Calculations on tetragonal Ni₅VAs (P4/mmm, #123) with PBEsol+DMFT yield a coefficient of the T-linear term in the electronic heat capacity of 35.980 mJ/(mol K²). Calculations on monoclinic ordered Mn₈Si₀.₅Ge₀.₅ (C2/m, #12) with PBEsol+DMFT yield a coefficient of the T-linear term in the electronic heat capacity of 51.147 mJ/(mol K²). Calculations on tetragonal AlTi₄ (I4/m, #87) with PBEsol+DMFT yield a coefficient of the T-linear term in the electronic heat capacity of 23.075 mJ/(mol K²). Calculations on Co2NiGa (P4/mmm) with PBEsol+DMFT yield a coefficient of the T-linear term in the electronic heat capacity of 68.76 mJ/(mol K²). Calculations on tetragonal NiPdPt₂Co₂ (P4mm, #99) (under biaxial strain of -1.5% in the (001) plane) with PBEsol+DMFT yield a coefficient of the T-linear term in the electronic heat capacity of 98.88 mJ/(mol K²). With PBEsol+DMFT, we obtain for orthorhombic Al₄MoLa (Pmma, #51) (lattice parameters set to LaFeAl₄ values) a coefficient of the T-linear term in the electronic heat capacity of 13.482 mJ/(mol K²). Calculations on the (100) surface of VTe4 (P4/mcc) (6.4 Å film) with PBEsol+DMFT yield a coefficient of the T-linear term in the electronic heat capacity of 13.810 mJ/(mol K²). Calculations on rhombohedral MoGeO₂ (R3̄m, #166) (-1% axial strain in the [112̄0] direction) with PBEsol+DMFT yield a coefficient of the T-linear term in the electronic heat capacity of 3.256 mJ/(mol K²). With PBEsol+DMFT, we obtain for tetragonal AuNiCo₄ (P4/mmm, #123) a coefficient of the T-linear term in the electronic heat capacity of 133.08 mJ/(mol K²). Calculations on a (100)-oriented film of Ga₂Co₂Sr (thickness ≈ 10 Å) with PBEsol+DMFT yield a coefficient of the T-linear term in the electronic heat capacity of 23.780 mJ/(mol K²). Calculations on orthorhombic GaCo₂YCa (Imm2, #44) with PBEsol+DMFT yield a coefficient of the T-linear term in the electronic heat capacity of 16.625 mJ/(mol K²). Calculations on hexagonal InNi₅ (P6̄2m, #189) with PBEsol+DMFT yield a coefficient of the T-linear term in the electronic heat capacity of 60.06 mJ/(mol K²). With PBEsol+DMFT, we obtain for trigonal ZnMn₈Nb₃ (P3m1, #156) a coefficient of the T-linear term in the electronic heat capacity of 33.72 mJ/(mol K²). With PBEsol+DMFT, we obtain for rhombohedral Co₃RuY₂ (R3̄m, #166) a coefficient of the T-linear term in the electronic heat capacity of 29.862 mJ/(mol K²). With PBEsol+DMFT, we obtain for monoclinic Al₂Co₂Ge (C2/m, #12) a coefficient of the T-linear term in the electronic heat capacity of 9.115 mJ/(mol K²). With PBEsol+DMFT, we obtain for IrNi5 (Amm2) a coefficient of the T-linear term in the electronic heat capacity of 60.72 mJ/(mol K²). With PBEsol+DMFT, we obtain for trigonal Ni₂RhTe₆ (P3̄1m, #162) a coefficient of the T-linear term in the electronic heat capacity of 10.161 mJ/(mol K²). Calculations on tetragonal In₂CoSc₃ (P4/mmm, #123) with PBEsol+DMFT yield a coefficient of the T-linear term in the electronic heat capacity of 16.020 mJ/(mol K²). With PBEsol+DMFT, we obtain for TaCr2Ga (P4/mmm) a coefficient of the T-linear term in the electronic heat capacity of 34.584 mJ/(mol K²). Calculations on rhombohedral Ag₄Ni₃Ir (R3m, #160) with PBEsol+DMFT yield a coefficient of the T-linear term in the electronic heat capacity of 49.968 mJ/(mol K²). Calculations on trigonal InNi₉Sb₂ (P3̄m1, #164) with PBEsol+DMFT yield a coefficient of the T-linear term in the electronic heat capacity of 15.10 mJ/(mol K²). With PBEsol+DMFT, we obtain for tetragonal NiPd₂Ta (P4/mmm, #123) (under biaxial strain of -3.6% in the (001) plane) a coefficient of the T-linear term in the electronic heat capacity of 23.176 mJ/(mol K²). Calculations on tetragonal GaFe₅V₄ (P4/mmm, #123) with PBEsol+DMFT yield a coefficient of the T-linear term in the electronic heat capacity of 82.12 mJ/(mol K²). Calculations on trigonal Al₃PtNi₂ (P3m1, #156) (under biaxial strain of -1% in the (101̄0) plane) with PBEsol+DMFT yield a coefficient of the T-linear term in the electronic heat capacity of 8.418 mJ/(mol K²).